Computed values

Crystal & Space group & System & Method & Result \\
\hline
Au$_3$Sn$_2$Ge$_2$ & C2/m & - & DFT-r2SCAN & ε$_2$ at 3 eV excluding the intraband (Drude) term 11; ε$_2$ at 5 eV excluding the intraband (Drude) term 4.1 \\
Mo$_3$Se$_4$ & R$\bar{3}$ & calculated at 600 K & DFT-r2SCAN & cubic anharmonicity of the forces at classical thermal amplitudes as a percentage of the harmonic term 26; four-phonon share of heat-carrying phonon scattering in per cent 5; percentage contribution of tunneling to thermal conductivity 9 \\